{"formula": "α-Si3N4", "sg": "P31c", "case": "interstitial Cr", "xc": "HSE06 hybrid DFT", "remark": "further charges may be stable", "zero-phonon line energy E_ZPL for capture of an electron by the defect with charge +2 [eV]": 4.13, "relaxation energy for electron capture in charge state +2 [eV]": 1.07, "average vibrational quantum for electron capture by a centre of charge +2 [meV]": 67, "lower bound on the Huang–Rhys factor S for electron capture in charge state +2": 16.0, "classical barrier for nonradiative electron capture in the +2 charge state [eV]": 2.17, "vertical emission energy for radiative electron capture by the +2 state [eV]": 3.05}
{"formula": "orthorhombic Li2MgBr4", "sg": "#65", "case": "V_Mg", "xc": "r2SCAN with HSE06 band edges", "zero-phonon line energy E_ZPL for capture of an electron by the defect with charge -1 [eV]": 3.70, "relaxation energy for electron capture in charge state -1 [eV]": 1.64, "average vibrational quantum for electron capture by a centre of charge -1 [meV]": 23, "lower bound on the Huang–Rhys factor S for electron capture in charge state -1": 70.7, "classical barrier for nonradiative electron capture in the -1 charge state [eV]": 0.65, "vertical emission energy for radiative electron capture by the -1 state [eV]": 2.06}